Calculated properties

Crystal  Symmetry  Method  ΔE_f [eV/atom]
Pd3CaGe2  P6/mmm, #191  r²SCAN  -0.66
NaCsS  P4/nmm, #129  r2SCAN+rVV10  -1.32
RbMgI3  P63/mmc  r2SCAN+rVV10  -1.41
Zn2PdMgSc4  R-3m, #166  r²SCAN  -0.43